Simulation summary

GeNTe (001) surface (C2/m), Te-terminated, with Ge beneath, from the bulk band edges | HSE06 | surface electron affinity 3.48 eV
CsVS₂ (C2/c), at 600 K | r2SCAN+rVV10 | cubic forces at classical thermal displacements percent of harmonic 27 | four phonon percent of heat carrying phonons scattering 25 | tunnelling percent of conductivity 11
Ca₄P₂O(001) [I4/mmm] with a HgCdTe₂(001) [P4̄m2] [zincblende (100)] overlayer | r2SCAN+rVV10 | work of separation 0.80 J/m² | shortest distance across 2.54 Å | interface dipole 1.52 eV
Mg₁₇AuAl₁₁ (Cm) | r2SCAN | states at the Fermi level per eV per atom of its element (Au 5d) 0.064 | states at the Fermi level per eV per atom of its element (Al 3p) 0.31
melt-quenched amorphous Si₃₅Se₆₅ | r2SCAN+rVV10 (remark: a learned potential made the glass) | density 3.27 g/cm³
Sr₂BiF₈ (Immm) | r2SCAN | magnetic moment 0.00 μB per atom
YZrNi₄Ga₂ (P6̄m2) | r2SCAN | unscreened plasma energy of free electrons 4.27 eV | least unscreened plasma energy over polarisations 2.87 eV | lowest plasmon 14.50 eV | plasmonic quality −ε1/ε2 at 633 nm 0.02 | sunlight absorbed by an opaque piece 42 % | daylight through a 10 nm film 30 %
K₃SbS₄ (I4̄3m), 121Sb Mössbauer spectrum | r2SCAN+rVV10 | isomer shift against InSb (Sb) 2.75 mm/s | quadrupole coupling (Sb) 0.00 mm/s